* Ti<sub>3</sub>O<sub>3</sub>N<sub>2</sub> (space group Cm): r2SCAN meta-GGA powder SHG coefficient 12.8 pm/V, d<sub>max</sub> for E(2ω) ∥ E(ω) 16.3 pm/V, Miller's ratio 0.043 pm/V
* Sr<sub>2</sub>(NO<sub>3</sub>)(OH)<sub>3</sub> (space group P-62m): r2SCAN meta-GGA powder SHG coefficient 0.33 pm/V, d<sub>max</sub> for E(2ω) ∥ E(ω) 0.48 pm/V, Miller's ratio 0.068 pm/V
* AgCd<sub>2</sub>GaS<sub>4</sub> (space group I-42m): r2SCAN meta-GGA powder SHG coefficient 11.0 pm/V, d<sub>max</sub> for E(2ω) ∥ E(ω) 15.0 pm/V, Miller's ratio 0.099 pm/V
* Ca<sub>4</sub>AsPO (space group I4mm): r2SCAN meta-GGA powder SHG coefficient 1.03 pm/V, d<sub>max</sub> for E(2ω) ∥ E(ω) 1.97 pm/V, Miller's ratio 0.006 pm/V
* γ-SeO<sub>2</sub> (space group Pmc2<sub>1</sub>): r2SCAN meta-GGA powder SHG coefficient 5.57 pm/V, d<sub>max</sub> for E(2ω) ∥ E(ω) 8.69 pm/V, Miller's ratio 0.211 pm/V
* BaCaAuSb (space group F-43m): r2SCAN meta-GGA powder SHG coefficient 113 pm/V, d<sub>max</sub> for E(2ω) ∥ E(ω) 154 pm/V, refractive index n 4.388, Miller's ratio 0.019 pm/V
* Mg4CdSe5 (space group P3m1): r2SCAN meta-GGA powder SHG coefficient 3.29 pm/V, d<sub>max</sub> for E(2ω) ∥ E(ω) 4.61 pm/V, Miller's ratio 0.071 pm/V
* BiMg<sub>2</sub>AlO<sub>6</sub> (space group R3): r2SCAN meta-GGA powder SHG coefficient 6.73 pm/V, d<sub>max</sub> for E(2ω) ∥ E(ω) 8.51 pm/V, Miller's ratio 0.198 pm/V
* WMoO6 (space group Amm2): r2SCAN meta-GGA powder SHG coefficient 0.76 pm/V, d<sub>max</sub> for E(2ω) ∥ E(ω) 1.36 pm/V, Miller's ratio 0.011 pm/V
* BaSb (space group P-6m2): r2SCAN meta-GGA powder SHG coefficient 6.60 pm/V, d<sub>max</sub> for E(2ω) ∥ E(ω) 9.57 pm/V, Miller's ratio 0.009 pm/V
* Se2S (space group P1): r2SCAN meta-GGA powder SHG coefficient 10.4 pm/V, d<sub>max</sub> for E(2ω) ∥ E(ω) 21.2 pm/V, Miller's ratio 0.084 pm/V
* BaSrMgBi<sub>2</sub> (space group Cmc2<sub>1</sub>): r2SCAN meta-GGA powder SHG coefficient 14.1 pm/V, d<sub>max</sub> for E(2ω) ∥ E(ω) 21.8 pm/V, Miller's ratio 0.018 pm/V
* Ag<sub>2</sub>ZnScF<sub>7</sub> (space group Imm2): r2SCAN meta-GGA powder SHG coefficient 0.14 pm/V, d<sub>max</sub> for E(2ω) ∥ E(ω) 0.19 pm/V, Miller's ratio 0.034 pm/V
* CaWO<sub>4</sub> (space group Cmc2<sub>1</sub>): r2SCAN meta-GGA powder SHG coefficient 9.31 pm/V, d<sub>max</sub> for E(2ω) ∥ E(ω) 12.6 pm/V, Miller's ratio 0.180 pm/V
* Cu<sub>3</sub>NbSe<sub>2</sub>S<sub>2</sub> (space group Cmm2): r2SCAN meta-GGA powder SHG coefficient 8.69 pm/V, d<sub>max</sub> for E(2ω) ∥ E(ω) 11.7 pm/V, Miller's ratio 0.051 pm/V
* Cu<sub>2</sub>Ga<sub>2</sub>SeS<sub>3</sub> (space group C2): r2SCAN meta-GGA powder SHG coefficient 20.8 pm/V, d<sub>max</sub> for E(2ω) ∥ E(ω) 35.4 pm/V, Miller's ratio 0.064 pm/V
* SrAgInF6 (space group P42nm): r2SCAN meta-GGA powder SHG coefficient 0.64 pm/V, d<sub>max</sub> for E(2ω) ∥ E(ω) 0.75 pm/V, Miller's ratio 0.327 pm/V
* Sr<sub>3</sub>GeO<sub>5</sub> (space group I4cm): r2SCAN meta-GGA powder SHG coefficient 0.49 pm/V, d<sub>max</sub> for E(2ω) ∥ E(ω) 0.95 pm/V, Miller's ratio 0.035 pm/V
* Ag<sub>3</sub>NbTe<sub>2</sub>S<sub>2</sub> (space group Cmm2): r2SCAN meta-GGA powder SHG coefficient 10.5 pm/V, d<sub>max</sub> for E(2ω) ∥ E(ω) 15.6 pm/V, Miller's ratio 0.079 pm/V
* W<sub>2</sub>MoTe<sub>6</sub> (space group P-6m2): r2SCAN meta-GGA powder SHG coefficient 14.8 pm/V, d<sub>max</sub> for E(2ω) ∥ E(ω) 21.5 pm/V, Miller's ratio 0.007 pm/V
* SrAg<sub>2</sub>SiS<sub>4</sub> (space group I222): r2SCAN meta-GGA powder SHG coefficient 2.38 pm/V, d<sub>max</sub> for E(2ω) ∥ E(ω) 3.25 pm/V, Miller's ratio 0.022 pm/V
* Ba<sub>8</sub>PtSi<sub>2</sub>O<sub>14</sub> (space group C2/m): r2SCAN meta-GGA powder SHG coefficient 0.00 pm/V, d<sub>max</sub> for E(2ω) ∥ E(ω) 0.00 pm/V
* CaGa<sub>2</sub>O<sub>4</sub> (space group Ama2): r2SCAN meta-GGA powder SHG coefficient 0.71 pm/V, d<sub>max</sub> for E(2ω) ∥ E(ω) 1.48 pm/V, Miller's ratio 0.067 pm/V
* PbZrO3 (space group Cm): r2SCAN meta-GGA powder SHG coefficient 3.32 pm/V, d<sub>max</sub> for E(2ω) ∥ E(ω) 5.39 pm/V, Miller's ratio 0.036 pm/V